Computed values

Crystal; Space group; Functional; Result
Y4NS2; R-3m; r²SCAN; largest sphere-integrated spin magnetisation 0.20 μ_B
barium cuprate; P4/mmm, #123; r²SCAN+U; largest sphere-integrated spin magnetisation 0.52 μ_B
copper(II) hexafluorozirconate; I4/mmm, #139; r²SCAN+U; largest sphere-integrated spin magnetisation 0.85 μ_B
TiZrMg; Cmcm, #63; r²SCAN; largest sphere-integrated spin magnetisation 0.69 μ_B
Zn₂Co₇La₃; R-3m, #166; r²SCAN; largest sphere-integrated spin magnetisation 1.74 μ_B
Mn₂Sb₃; R-3c, #167; r²SCAN; "largest sphere-integrated spin magnetisation 3.59 μ_B; ΔE (lowest non-altermagnetic order minus lowest altermagnetic order) -4.8 meV per magnetic atom"
CePaS4; I41/amd; r²SCAN; largest sphere-integrated spin magnetisation 0.92 μ_B
V3GaAl; C2/m; r²SCAN; largest sphere-integrated spin magnetisation 1.54 μ_B